Simulation summary

[the study of doping limits (r²SCAN, against HSE06's band edges)] zircon-type LuPO4 (space group I41/amd): n-type doping limit below the conduction-band bottom = 1.88 eV, p-type doping limit above the valence-band top = 0.57 eV
[the study of doping limits (r²SCAN+rVV10, against HSE06's band edges)] MgZn₂Te₃ (space group Cc, monoclinic): n-type doping limit below the conduction-band bottom = 0.499 eV, p-type doping limit above the valence-band top = -0.22 eV